Calculated properties

Calculations on Li4V5O10 (P1) with r²SCAN+U yield an E above hull of 42 meV per atom and a ρ of 4.11 g/cm3.
Calculations on monoclinic Tl2OsBr2Cl4 (#12) with r²SCAN+rVV10 yield an E above hull of 3 meV per atom, an energy of cohesion of 3.26 eV per atom, a ρ of 6.22 g/cm3 and a ΔE_f with SOC of -0.835 eV per atom.
Calculations on tetragonal BaCe2CuSe5 (#140) with r²SCAN+rVV10 yield an E above hull of 18 meV per atom, an energy of cohesion of 5.02 eV per atom and a ρ of 6.43 g/cm3.
With r2SCAN meta-GGA, we obtain for monoclinic RbTlV2O6 (#15) an E above hull of 20 meV per atom, an energy of cohesion of 5.23 eV per atom, a ρ of 4.43 g/cm3 and a ΔE_f with SOC of -2.289 eV per atom.
Calculations on K3La3CeS8 (R-3m) with r²SCAN+rVV10 yield an E above hull of 39 meV per atom, an energy of cohesion of 5.11 eV per atom and a ρ of 3.42 g/cm3.
With r2SCAN meta-GGA, we obtain for orthorhombic Na2Y(CO3)F3 (#61) an E above hull of 0.0 meV per atom, an energy of cohesion of 5.46 eV per atom and a ρ of 3.49 g/cm3.
Calculations on rhombohedral Li6BiP (#166) with r2SCAN meta-GGA yield an E above hull of 60 meV per atom, an energy of cohesion of 2.55 eV per atom, a ρ of 3.66 g/cm3 and a ΔE_f with SOC of -0.643 eV per atom.
Calculations on hexagonal GaVO3 (#194) with r²SCAN+U yield an E above hull of 63 meV per atom and a ρ of 5.40 g/cm3.
Calculations on triclinic AgTeI3 (#1) with r²SCAN+rVV10 yield an E above hull of 57 meV per atom, an energy of cohesion of 2.13 eV per atom, a ρ of 5.32 g/cm3 and a ΔE_f with SOC of -0.111 eV per atom.
Calculations on MgScVO4 (C2/m) with r²SCAN+U yield an E above hull of 34 meV per atom and a ρ of 3.86 g/cm3.
Calculations on orthorhombic CaCdSnO4 (#74) with r2SCAN meta-GGA yield an E above hull of 54 meV per atom, an energy of cohesion of 4.63 eV per atom, a ρ of 5.53 g/cm3 and a ΔE_f with SOC of -2.086 eV per atom.
With r²SCAN+rVV10, we obtain for orthorhombic Rb2CdBr3Cl (#71) an E above hull of 17 meV per atom, an energy of cohesion of 2.94 eV per atom and a ρ of 3.88 g/cm3.